compound, space group, functional, crystal density [g/cc], ΔE vs. competing phases [meV per atom], DOS(E_F) [per eV per atom]
Li2Ni3Zn4, P-3m1, DFT (PBEsol), 7.11, 32, 0.45